BaPtInSn2 (Imm2) by DFT-r2SCAN → CIELAB lightness L* 78, CIELAB a* 3, color parameter b* -1, C*ab 3
Ta4Rh5Ga (Pmmm) by DFT-r2SCAN → CIELAB lightness L* 79, CIELAB a* 1, color parameter b* 1, C*ab 1
Sr3Mg2In (P-3m1) by DFT-r2SCAN → CIELAB lightness L* 84, CIELAB a* -4, color parameter b* 3, C*ab 5
ScRuCu4 (F-43m) by DFT-r2SCAN → CIELAB lightness L* 85, CIELAB a* -5, color parameter b* 2, C*ab 6
Tb5Si3C (P6_3/mcm) by DFT-r2SCAN → CIELAB lightness L* 74, CIELAB a* -5, color parameter b* 3, C*ab 6
Au5Al2Bi (Immm) by DFT-r2SCAN → CIELAB lightness L* 87, CIELAB a* 0.00, color parameter b* 3, C*ab 3
Ba2NpRuO6 (Fm-3m) by r2SCAN+U → CIELAB lightness L* 39, CIELAB a* -5, color parameter b* -11, C*ab 12
CaNi9Si2 (I4_1/amd) by DFT-r2SCAN → CIELAB lightness L* 84, CIELAB a* 0.00, color parameter b* 1, C*ab 1
Ag3Zn (P4/mmm) by DFT-r2SCAN → CIELAB lightness L* 97, CIELAB a* -6, color parameter b* 14, C*ab 15
Y4ZrIr5 (P4/mmm) by DFT-r2SCAN → CIELAB lightness L* 75, CIELAB a* 5, color parameter b* 18, C*ab 19
ScZr2TaC4 (P2/m) by DFT-r2SCAN → CIELAB lightness L* 72, CIELAB a* 1, color parameter b* 3, C*ab 4
Sc2Cu2Ga (Immm) by DFT-r2SCAN → CIELAB lightness L* 79, CIELAB a* 3, color parameter b* 13, C*ab 13
BaMg2Ag (R3m) by DFT-r2SCAN → CIELAB lightness L* 77, CIELAB a* 19, color parameter b* 7, C*ab 20
ditungsten nitride (P6_3/mmc) by DFT-r2SCAN → CIELAB lightness L* 74, CIELAB a* 1, color parameter b* 5, C*ab 5
BaPtSn2Si (I4mm) by DFT-r2SCAN → CIELAB lightness L* 78, CIELAB a* -1, color parameter b* -2, C*ab 2
LaRuIn (Pnma) by DFT-r2SCAN → CIELAB lightness L* 80, CIELAB a* 0.00, color parameter b* -1, C*ab 1
LaIr6Sn4 (P-6m2) by DFT-r2SCAN → CIELAB lightness L* 77, CIELAB a* 1, color parameter b* 2, C*ab 3
CaAuIn (P6_3/mmc) by DFT-r2SCAN → CIELAB lightness L* 81, CIELAB a* -2, color parameter b* 2, C*ab 3
Ba2PtBi3 (Fmmm) by r2SCAN+rVV10 → CIELAB lightness L* 73, CIELAB a* -4, color parameter b* 2, C*ab 4
LiPaIr (P4/nmm) by DFT-r2SCAN → CIELAB lightness L* 72, CIELAB a* -3, color parameter b* -1, C*ab 3
La4PtIn12 (Im-3m) by DFT-r2SCAN → CIELAB lightness L* 86, CIELAB a* 0.00, color parameter b* 4, C*ab 4
La2NiS (Cmcm) by DFT-r2SCAN → CIELAB lightness L* 75, CIELAB a* 3, color parameter b* 8, C*ab 8
NdZn2 (Imma) by DFT-r2SCAN → CIELAB lightness L* 78, CIELAB a* 3, color parameter b* 7, C*ab 8
SrP3 (C2/m) by DFT-r2SCAN → CIELAB lightness L* 65, CIELAB a* -1, color parameter b* -3, C*ab 3